First-principles data

rhombohedral In<sub>3</sub>MnRb<sub>3</sub>Br<sub>8</sub> (R-3m) / r2SCAN+SOC / magnetic anisotropy ΔE: -0.0060 meV per magnetic atom / spin magnetization: 0.10 T